First-principles data

formula & symmetry & case & functional & remark & total magnetic moment per atom [μB per atom] \\
\hline
RbBa4F10 & I4/mmm & - & r²SCAN & - & 0.0 \\
CsPdCl₃ & Pm3̄m & - & r2SCAN+rVV10 & - & 0.0 \\
Na₃CeY₂S₆ & C2/m & - & r²SCAN & - & 0.1 \\
ScTi₂Ni₂ & P4/mbm & - & r²SCAN & - & 0.1 \\
BaTiMnAs₂O & Pmmm & - & BEEF-vdW & - & 0.5 \\
Li₈Sn₁₁SBr₃₂ & C2/m & - & HSEsol & - & 0.0 \\
GaV₄Te₄Se₄ & F4̄3m & - & r²SCAN & - & 0.4 \\
GdZnTl & P63/mmc & - & r²SCAN & - & 2.5 \\
IrCuO4 & Cmmm & - & N12 & - & 0.1 \\
K₂PbCu(NO₂)₆ & Fmmm & - & r2SCAN+U & - & 0.0 \\
Mn₃GeO₄ & Pmn2₁ & - & r2SCAN+U & - & 0.0 \\
LaRh₂In₂ & P4/nmm & - & r²SCAN & - & 0.0 \\
ZrMo₂O₈ & P3̄1c & - & r2SCAN+D4 & - & 0.0 \\
HfAl₂Mn₃ & P4/mmm & +5.4% shear strain between [100] and [001] & PBEsol+SOC & - & 1.2 \\
La4CeTh3N8 & R-3m & - & r²SCAN & - & 0.0 \\
Mn₃Ru & Cmcm & - & r²SCAN & - & 1.0 \\
LiCaUBr₆ & P3̄1c & - & r2SCAN+U & - & 0.3 \\
Bi3(O2)(PO4)3 & C2 & - & r²SCAN & - & 0.1 \\
CrMn3Pt12 & P4/mmm & - & r²SCAN & - & 1.0 \\
Sr₃Ca₅Mn₇TiO₂₄ & Cm & - & r2SCAN+U & - & 0.1 \\
fluorite EuF₂ & - & - & BLYP & - & 2.3 \\
RbAlF₄ & P4/mbm & - & r2SCAN+rVV10 & - & 0.0 \\
TiMnSb & P4/nmm & - & r²SCAN & - & 0.0 \\
V₂Mn₃Si & R3̄m & - & r2SCAN+rVV10 & doubtful & 0.6 \\
BiMg₃₀CoO₃₂ & P4/mmm & - & r2SCAN+U & - & 0.0 \\
SrPtSi & P2₁3 & - & r²SCAN & - & 0.0 \\
ZnNi₃O₄ & Cmmm & - & r2SCAN+U & - & 0.2 \\
HfBe₂ & P6/mmm & - & r²SCAN & - & 0.0 \\
CrGa₄ & Im3̄m & - & r²SCAN & - & 0.0 \\
SrInO₂(NO₂) & P1̄ & - & r²SCAN & - & 0.0 \\
EuCo4P3 & P4/mmm & +2% biaxial strain in the (001) plane, other dimensions held & HSE06 & - & 0.9 \\
Cs₂BaNpO₅ & Immm & - & r2SCAN+U & - & 0.0 \\